DFT results

crystal	symmetry	system	theory	remark	result
C$_8$H$_6$ClN$_3$O	P$\bar{1}$	-	r2SCAN+rVV10 shifted to the HSE06 gap	-	n(589 nm) at 14° from the b axis 1.52; RI at 589 nm (vibration direction 28° from a) 1.92; n at 589 nm along the indicatrix axis 31° from the crystallographic c axis 2.12
LaRh$_2$Al$_2$	I4/mmm	-	r²SCAN	-	K/G 2.89; P-wave velocity V$_P$ 4.93 km/s; S-wave velocity V$_S$ 2.40 km/s; average sound velocity 2.70 km/s; Debye temperature (Θ$_D$) 301 K; κ$_{ph}$,min 0.76 W m⁻¹ K⁻¹
CuMg(SeO$_3$)$_2$	C2/m	at T = 300 K	r²SCAN	-	phonon thermal conductivity in the a direction inside one 100 nm grain 3.6 W m⁻¹ K⁻¹; lattice thermal conductivity along the b axis within a single 100 nm grain 8.2 W m⁻¹ K⁻¹; lattice contribution to the thermal conductivity along c within one grain of size 100 nm 5.2 W m⁻¹ K⁻¹
Mg$_3$N$_2$ (201)	Ia$\bar{3}$	terminated by half a plane of Mg, with Mg (out of Mg$_2$N), N, MgN (out of Mg$_2$N), half a plane of Mg and Mg beneath, from the bulk band edges	r²SCAN	-	valence band maximum below the vacuum level 4.0 eV
ordered Mg$_{0.25}$Cd$_{0.75}$S$_{0.25}$Se$_{0.75}$	R3m	+2% isotropic strain within the (0001) plane	PET-OMat-S (machine-learned potential)	-	lowest ω$_{opt}$(Γ) (< 0 if imaginary) 30.71 cm^-1
Rb3Ti2Br9	Cmc21	-	r2SCAN+U+rVV10	-	shortest Ti–Br distance 2.48 Å; shortest Rb–Br distance 3.58 Å
BaSr$_5$S$_6$	C2/m	at T = 300 K	r2SCAN+rVV10	-	phonon frequency below which 50% of the heat is carried for a grain size of 100 nm 70 cm^-1; phonon frequency below which 90% of the heat is carried for a grain size of 100 nm 142 cm^-1
BaGa$_2$Se$_2$Te$_2$	Cccm	-	HISS	without LO-TO splitting	highest phonon wavenumber at q = 0 (without LO–TO splitting) 277 cm^-1